Simulation summary

CrRhTe4 (space group P2/m) / r2SCAN+rVV10 / log moment slope with log volume 0.35 / hydrostatic bulk modulus 45.3 GPa
Sc2TiCo2 (space group Immm) / r2SCAN meta-GGA / log moment slope with log volume 12.2 / hydrostatic bulk modulus 112 GPa